Computed values

| compound | symmetry | functional | result |
|---|---|---|---|
| sylvanite (AuAgTe4) | - | DFT (PBEsol) | unit cell volume 322.3 Å³; number of formula units Z 2; volume per atom 26.85 Å³ |
| TiOsGa2 | F-43m | SevenNet-l3i5 (machine-learned potential) | unit cell volume 235.5 Å³; number of atoms in the cell 16 |